At the r²SCAN level, lanthanum gold oxide (La₂AuO₂) [No. 139] shows a magnitude of the O quadrupole coupling constant of 0.330 MHz and a highest pure quadrupole resonance frequency of oxygen of 0.099 MHz.
At the r2SCAN with HSE06's shift level, a-SiSe (atomic ratio Si:Se = 23:77) (remark: a learned potential made the glass; this method failed a lab check: Tauc gap, between like materials) shows a calculated Tauc gap of 1.865 eV.